Calculated properties

RaS2 (C2/c), +0.8% biaxial strain in the (001) plane | PBEsol | calculated band gap Eg 1.6 eV
C3H7FeN2O2S (P-1, no. 2) | HSE06 | calculated band gap Eg 3.3 eV
inverse spinel Al2NiO4 (Imma, no. 74) | r2SCAN+U | calculated band gap Eg 3.0 eV; vs expt.: Al2NiO4 (spinel, Fd-3m): optical gap 3.34 eV (ceramic, 298 K, UV-Vis absorption)
BiBr6MgRb (P312, no. 149) | LAK | calculated band gap Eg 3.9 eV
1T-PtS2, (10-10) plane strained biaxially by +1.5% | HSE06+D3 | calculated band gap Eg 1.4 eV; vs expt.: unstrained PtS2 (P-3m1): band gap 0.95 eV (layer-type structure)
BiIO, 2D sheet, under an in-plane biaxial strain of +2.25% | rSCAN | calculated band gap Eg 1.7 eV
LuCd2SbO6 (R3) | HSE06 | calculated band gap Eg 3.4 eV
BaVN2 (Cmce) | HSE06 | calculated band gap Eg 1.2 eV